spinel zinc gallate (Fd$\bar{3}$m) by AFQMC on the volume (with the RPA's size correction) => B$_{AFQMC}$ 195.6 GPa, AFQMC atomic volume 10.44 Å^3/atom, relative change in cell volume on going from DFT to auxiliary-field QMC 1.2 %; vs observed: bulk modulus = 233 GPa (spinel)
stannite silver zinc tin sulfide by AFQMC on the volume (with the RPA's size correction) => B$_{AFQMC}$ 60.2 GPa, AFQMC atomic volume 22.75 Å^3/atom, relative change in cell volume on going from DFT to auxiliary-field QMC -0.7 %